Simulation summary

* CoO (space group P63mc), (10-10) surface, 7.0 Å film: PBEsol+SOC (remark: not the ground state) surface energy γ 0.5 J/m²
* ilmenite-type MgSnO3, conduction-band electrons: r2SCAN + spin-orbit coupling Seebeck coefficient α for a doping density of 1e+18/cm³ at 900 K -492 μV/K, Seebeck coefficient α for a doping density of 1e+19/cm³ at 900 K -297 μV/K, Seebeck coefficient α for a doping density of 1e+20/cm³ at 900 K -124 μV/K
* Sr2SmCu2NbO8 (space group No. 140): r2SCAN energy separation to the next valence band of the same spin 0.00 eV
* Ba2ZrO4(001) (I4/mmm)/SnO2(100) (P4_2/mnm), lattice match 2: r2SCAN+rVV10 with HSE06 band edges valence band lineup (Ba2ZrO4 measured from SnO2) 2.59 eV, conduction band lineup (Ba2ZrO4 measured from SnO2) 4.35 eV
* Ra2CeS4 (space group No. 55): r2SCAN+rVV10 shifted to the HSE06 gap RI (long-wavelength limit) 2.31, high-frequency relative permittivity 5.35, optical constant n at 589 nm 2.54, Δn(λ → ∞) 0.083, refractive-index anisotropy at 589 nm 0.170, direct optical absorption onset E_onset at 1 μm⁻¹ 2.52 eV
* La4O4Se2S (space group No. 38): r2SCAN (remark: signs depend on the cell's orientation) electro-optical coefficient r13 8.83 pm/V, electro-optical coefficient r51 8.70 pm/V, electro-optical coefficient r33 1.14 pm/V, electro-optical coefficient r42 -0.36 pm/V, electro-optical coefficient r23 -0.21 pm/V
* Na5SrBr7 (space group Cmcm): r2SCAN+rVV10 average Bader volume of Na 9.4 Å^3, average Bader volume of Sr 19.7 Å^3, average Bader volume of Br 40.9 Å^3
* YAuAgIn (space group F-43m): HSE06 enthalpy of formation -0.6 eV per atom